DFT (r2SCAN) run on a-B36Ni64 (remark: a learned potential made the glass) finished: ρ (Kubo-Greenwood, 300 K) = 146 μΩ-cm
r2SCANh run on Cs2HfBr5I (I4mm), +2% uniaxial strain along [110], other dimensions held finished: computed minimum vertical band gap = 3.800 eV
hybrid DFT (HSE06) run on Dy3WO6(BO3) (P63) (remark: 4f levels left out) finished: computed band gap E_g = 4.88 eV
DFT (r2SCAN) run on VMnSi4 (C2/m) finished: resistivity × MFP, worst axis = 28.0 ×10⁻¹⁶ Ω m², current spin polarisation P = 14 %
DFT (r2SCAN) run on CaTcO3 (Pnma) finished: bulk modulus K = 190 GPa
r2SCAN+rVV10 run on Ba3SnP4 (Pnma) finished: bulk modulus K = 39 GPa
DFT (r2SCAN) run on PbYbF7 (P21) finished: electron DOS effective mass = 19 m_0, CB effective density of states at 300 K = 2.1e+21 per cm³, energy offset of the next same-spin conduction band = 0.00 eV, exchange splitting between the conduction band minima of the two spin channels = 1.21 eV, hole DOS effective mass = 26 m_0, effective density of states for holes at T = 300 K = 3.3e+21 per cm³
r2SCAN+rVV10 run on chalcopyrite MgSb2Sn finished: in-plane electron effective mass m*_ab = 0.11 m_0, conduction-band effective mass along c = 0.10 m_0
DFT (LDA) run on rock-salt InP (Fm-3m) finished: computed band gap E_g = 0.00 eV [expt.: InP (phase not stated): band gap = 1.35 eV (p-type layer)]
r2SCAN+rVV10 run on SrSnTe2 (R-3m) finished: convex hull distance ΔE_hull = 60 meV/atom, cohesive energy E_c = 3.71 eV atom⁻¹, density = 5.50 g/cm^3, SOC-corrected formation energy = -1.089 eV atom⁻¹
DFT (r2SCAN) run on CoFeRhZn (F-43m, no. 216) finished: total magnetic moment per atom = 1.21 μ_B/atom
DFT (r2SCAN) run on Na23Ba6Ag (Fm-3m) finished: bulk modulus K = 9 GPa
r2SCAN+rVV10 run on GaSnSe3 (Cmc21) finished: wavelength of the dip in reflectivity = 520 nm, reflectance at the dip minimum = 29 %
r2SCAN+rVV10 run on Ac2LaRb3Te6 (C2/m, no. 12) finished: V/N = 42.1 A^3/atom
hybrid DFT (HSE06) run on C (carbon) (Fd-3m, no. 227), (As(C)–H(i)) defect complex (remark: As_C–H_i(+2) is lower with its parts further apart) finished: net spin moment at charge +2 = 0 Bohr magnetons
MACE-MPA-0 (machine-learned potential) run on Li4N6SiSnSr3 (Cm, no. 8) finished: V/N = 13.7 A^3/atom